Simulation summary

P63/mmc CuAlO2(11-20) on P42/mnm SnO2(101); r2SCAN+rVV10; work per unit area to separate the interface into two free surfaces 1.88 J m-2; d_min (film–substrate) 1.76 Å; interface dipole barrier -1.07 eV
Ba3V2O8(01-12)/AlAs(110); r2SCAN+rVV10; work per unit area to separate the interface into two free surfaces 1.27 J m-2; d_min (film–substrate) 1.85 Å; interface dipole barrier -2.57 eV
LaCuO3(11-20)/PrNbO4(010); r2SCAN+rVV10 (remark: this method failed a lab check: work of separation); work per unit area to separate the interface into two free surfaces 1.41 J m-2
Ag3Sn(100)/InSb(110); r2SCAN+rVV10 (remark: this method failed a lab check: work of separation); work per unit area to separate the interface into two free surfaces 0.83 J m-2
Sb2Se3(100)/La2O2Te(101); r2SCAN+rVV10; work per unit area to separate the interface into two free surfaces 0.356 J m-2; d_min (film–substrate) 2.96 Å; interface dipole barrier 1.35 eV
CdZnTe2(112) [zincblende (110)]/Y2O3(110); r2SCAN+rVV10; work per unit area to separate the interface into two free surfaces 0.559 J m-2; d_min (film–substrate) 1.97 Å; interface dipole barrier 1.75 eV
Ni3Sn4(001)/Bi2Te3(0001); r2SCAN+rVV10 (remark: this method failed a lab check: work of separation); work per unit area to separate the interface into two free surfaces 0.698 J m-2
rhombohedral LaAlO3(0001)/Si2N2O(110); r2SCAN+rVV10; work per unit area to separate the interface into two free surfaces 2.15 J m-2; d_min (film–substrate) 1.67 Å; interface dipole barrier -2.73 eV
K3OI(110)/GeS(001); r2SCAN+rVV10; work per unit area to separate the interface into two free surfaces 0.256 J m-2; d_min (film–substrate) 3.29 Å; interface dipole barrier -2.06 eV
Im-3m Nb(110) on Cmce P(010); r2SCAN+rVV10 (remark: this method failed a lab check: work of separation); work per unit area to separate the interface into two free surfaces 2.97 J m-2
Y2BiO2(101)/K2PdCl4(100); r2SCAN+rVV10 (remark: this method failed a lab check: work of separation); work per unit area to separate the interface into two free surfaces 0.82 J m-2
TbTe(100)/Cu2GeS3(010); r2SCAN+rVV10 (remark: this method failed a lab check: work of separation); work per unit area to separate the interface into two free surfaces 1.54 J m-2
TiSe2(0001)/Pm(0001); r2SCAN+rVV10; work per unit area to separate the interface into two free surfaces 2.46 J m-2; d_min (film–substrate) 2.93 Å; contact potential difference (CPD) 2.13 eV
NaCl(100)/Si3Ge(110) [diamond structure (100)]; r2SCAN+rVV10; work per unit area to separate the interface into two free surfaces 0.318 J m-2; d_min (film–substrate) 3.10 Å; interface dipole barrier -0.250 eV
Pt-terminated delafossite-structured PtCoO2(0001) covered by Pd(111); r2SCAN+rVV10; reversible work per unit area to separate the interface into two free surfaces 4.84 J m-2; work of adhesion (lesser of the work of separation and twice the metal surface energy) 3.78 J m-2; contact angle 0 °; interface spacing 2.32 Å
tungsten carbide-structured MoC(10−11) covered by In(101); r2SCAN+rVV10; reversible work per unit area to separate the interface into two free surfaces 2.31 J m-2; work of adhesion (lesser of the work of separation and twice the metal surface energy) 1.03 J m-2; contact angle 0 °; interface spacing 2.34 Å
GeSb2Te4(0001)/AlSb(111)A, fit 2; r2SCAN+rVV10; work per unit area to separate the interface into two free surfaces 0.520 J m-2; d_min (film–substrate) 2.79 Å; interface dipole barrier 0.0791 eV
LaSe(100)/AuSn(10-10); r2SCAN+rVV10; work per unit area to separate the interface into two free surfaces 1.30 J m-2; d_min (film–substrate) 3.13 Å; contact potential difference (CPD) -2.05 eV
Fm-3m CeO2(111) on C2/c Bi2Ti4O11(201); r2SCAN+rVV10; work per unit area to separate the interface into two free surfaces 1.07 J m-2; d_min (film–substrate) 1.92 Å; interface dipole barrier -0.751 eV
Ga(001)/TiIr3(110), fit 3; r2SCAN+rVV10; work per unit area to separate the interface into two free surfaces 4.46 J m-2; d_min (film–substrate) 2.51 Å; contact potential difference (CPD) -0.550 eV
Ti9Se2(100)/Dy2O3(110); r2SCAN+rVV10 (remark: this method failed a lab check: work of separation); work per unit area to separate the interface into two free surfaces 2.06 J m-2
rhombohedral Ga2O3(0001)/Ba2TiSi2O8(100); r2SCAN+rVV10; work per unit area to separate the interface into two free surfaces 1.19 J m-2; d_min (film–substrate) 1.83 Å; interface dipole barrier 0.771 eV
PbTi3O7(001)/Al5C3N(0001); r2SCAN+rVV10; work per unit area to separate the interface into two free surfaces 0.94 J m-2; d_min (film–substrate) 1.84 Å; interface dipole barrier 0.79 eV
In(101)/ZnSnAs2(101); r2SCAN+rVV10 (remark: this method failed a lab check: work of separation); work per unit area to separate the interface into two free surfaces 0.81 J m-2
WS2(0001)/cubic PbTiO3(100); r2SCAN+rVV10; work per unit area to separate the interface into two free surfaces 0.51 J m-2; d_min (film–substrate) 2.88 Å; interface dipole barrier -0.22 eV
CaZnF4(001)/SrZnF4(001); r2SCAN+rVV10; work per unit area to separate the interface into two free surfaces 1.38 J m-2; d_min (film–substrate) 2.35 Å; interface dipole barrier 0.223 eV
Zr3AlN(001)/PdTe(10-10); r2SCAN+rVV10; work per unit area to separate the interface into two free surfaces 2.75 J m-2; d_min (film–substrate) 2.48 Å; contact potential difference (CPD) -1.06 eV
AlGa3N4(010) [wurtzite (11-20)]/Y3TaO7(010); r2SCAN+rVV10; work per unit area to separate the interface into two free surfaces 1.41 J m-2; d_min (film–substrate) 1.74 Å; interface dipole barrier -0.03 eV
BaMg2P2(10-11)/TaVO5(100); r2SCAN+rVV10; work per unit area to separate the interface into two free surfaces 0.431 J m-2; d_min (film–substrate) 1.98 Å
TaN-terminated TaN(11−21) (ε-TaN type) covered by CuAu(101); r2SCAN+rVV10; reversible work per unit area to separate the interface into two free surfaces 2.57 J m-2; work of adhesion (lesser of the work of separation and twice the metal surface energy) 2.57 J m-2; contact angle 34 °; interface spacing 2.10 Å
YF3(010)/SiB3(010); r2SCAN+rVV10; work per unit area to separate the interface into two free surfaces 0.503 J m-2; d_min (film–substrate) 1.91 Å; interface dipole barrier -0.813 eV
GaF3(01-12)/Sr3SiO5(110); r2SCAN+rVV10; work per unit area to separate the interface into two free surfaces 1.69 J m-2; d_min (film–substrate) 1.79 Å; interface dipole barrier 3.69 eV